DFT results

Within r2SCAN+rVV10, a cubic TiN(100)/rock-salt LuN(100) junction (remark: this method failed a lab check: work of separation) is found to have a work of separation of 0.914 J/m².
Hf₆Ti₂Zr (space group P6/mmm) was studied in r²SCAN, where its hafnium 5d occupation number per atom equals 3.1, its EF-referenced center of mass of the occupied Hf 5d partial DOS equals -1.67 eV, its zirconium 4d occupation number per atom equals 2.9, its EF-referenced center of mass of the occupied Zr 4d partial DOS equals -1.84 eV, its titanium 3d occupation number per atom equals 2.9 and its EF-referenced center of mass of the occupied Ti 3d partial DOS equals -1.17 eV.
Within r2SCAN+rVV10 shifted to the HSE06 gap, C₁₂H₁₂O₃S (space group P1̄) is found to have a direct absorption onset at α = 1 μm⁻¹ of 4.13 eV, a calculated absorption threshold measured from the band-gap energy of 0.04 eV, a direct absorption onset at α = 10 μm⁻¹ of 4.21 eV, an optical absorption coefficient for vertical transitions at a wavelength of 589 nm of 0.00 per μm and an ideal solar cell efficiency for a 0.5 μm thick absorber with direct absorption only of 0.0 %.
Within r2SCAN+SOC, p-type transport in cobalt diphosphide (CoP₂) (space group P2₁/c) (remark: The undoped crystal's own electrons and holes change the coefficient by 10 μV/K or more up to 10¹⁹ per cm³ at 600 K and up to 10²⁰ at 900 K, and the second set's often at heavier doping and lower temperature too. Those values hang on the gap, and on giving electrons and holes the same relaxation time. r2SCAN usually makes a gap too narrow. HSE06 gives these bands a gap of 0.77 eV) is found to have a highest power factor normalised by the relaxation time at 300 K of 18 ×10¹⁰ W/(m K² s), a highest power factor normalised by the relaxation time at 600 K of 46 ×10¹⁰ W/(m K² s) and a highest power factor normalised by the relaxation time at 900 K of 66 ×10¹⁰ W/(m K² s).
Within HSE, silicon (Si) (space group C2/m) (biaxial ε∥ = +2.4%, (010) plane) (remark: without LO-TO splitting) is found to have a highest optical phonon frequency at Γ of 527 cm-1. In experiments on unstrained Si (Fd-3m), the highest zone-centre phonon is 520 cm⁻¹ (Raman scattering).
Within GGA-PBEsol, AgCuTa (space group P4/nmm) (-0.5% axial strain in the [100] direction) is found to have a density of states N(E) averaged over approximately EF ± 0.2 eV of 0.417 states/eV per atom, a strain energy of 0.218 meV per atom and a uniaxial normal stress (compression negative) of -0.949 GPa.
AgInSiSe4 (space group I-4) (at 600 K) was studied in r2SCAN+rVV10, where its frequency ω at which the normalized cumulative κL of 100 nm grains reaches 50% equals 29 cm-1 and its frequency ω at which the normalized cumulative κL of 100 nm grains reaches 90% equals 61 cm-1.
Au₄GaHf₄In₃ (space group P4̄3m) was studied in MACE-MPA-0 (machine-learned potential), where its atomic volume equals 22.3 Å³ per atom.
Within r²SCAN, PPdSr (space group I4₁md) (-1.5% uniaxial deformation along [100], cell otherwise fixed) is found to have a density of states N(E) averaged over approximately EF ± 0.2 eV of 0.410 states/eV per atom, a strain energy of 1.925 meV per atom and a uniaxial normal stress (compression negative) of -1.904 GPa.
P-type transport in BCuHg₂S₄ (space group I4̄) was studied in HSE06+SOC, where its thermoelectric power (TEP) at 600 K with doping of 1e+18 per cubic centimetre equals 711 μV/K, its thermoelectric power (TEP) at 600 K with doping of 1e+19 per cubic centimetre equals 513 μV/K, its thermoelectric power (TEP) at 600 K with doping of 1e+20 per cubic centimetre equals 322 μV/K and its thermoelectric power (TEP) at 600 K with doping of 1e+21 per cubic centimetre equals 161 μV/K.
Nb substituting for Zn (site 2 of 4) in 8H-ZnS (space group P63mc) (1 in 24) was studied in GGA-PBEsol (remark: doubtful: the moment doesn't fit the electron count, so bands are partly filled on this k-mesh), where its calculated largest energy gap near the Fermi level equals 1.444 eV and its calculated energy gap between occupied and unoccupied states equals 0.000 eV. Measurements on undoped ZnS (8H, P63mc) find a band gap of 3.83 eV.
Conduction electrons in AuGa₅Te₈ (space group C2) was studied in HSE06+SOC, where its highest power factor normalised by the relaxation time at 300 K equals 3.1 ×10¹⁰ W/(m K² s), its highest power factor normalised by the relaxation time at 600 K equals 10 ×10¹⁰ W/(m K² s) and its highest power factor normalised by the relaxation time at 900 K equals 19 ×10¹⁰ W/(m K² s).
Within r²SCAN, AgPt₃Zn₂ (001) (space group P4/mmm) (terminated by Pt over Zn) is found to have a work function Φ of 5.54 eV.
Nd₂(C₃H₂O₆)₃·6H₂O (space group R32) was studied in r2SCAN+rVV10, where its hole eff. mass (ab plane) equals 5.5 m₀ and its effective mass of holes in the c direction equals 2.3 m₀.
Within HSE, C₄H₈Cl₂CoO₂ (space group C2/c) is found to have a high-frequency dielectric constant ε∞ of 2.66, an index of refraction of 1.63, a birefringence Δn of 0.061, a sub-bandgap reflectance of 0.057 and an optical polarizability of 14.8 Å³ per formula unit.
HgS₆Se₂Zn₇ (space group P3m1) was studied in PET-OMat-S (machine-learned potential), where its elastic tensor component C44 equals 25.55 GPa, its ν_VRH equals 0.298, its speed of sound (longitudinal, polycrystalline) equals 4.569 km/s, its shear sound speed (polycrystalline) equals 2.452 km/s and its θD^el equals 291.7 K.